{"compound": "AgScSe2O6", "space_group": "Pnma, no. 62", "method": "r2SCAN meta-GGA", "remark": "has imaginary modes", "lowest phonon frequency ω_min (imaginary shown as negative) [cm⁻¹]": -79, "phonon cutoff frequency [cm⁻¹]": 889, "ω_LO,max at Γ [cm⁻¹]": 889}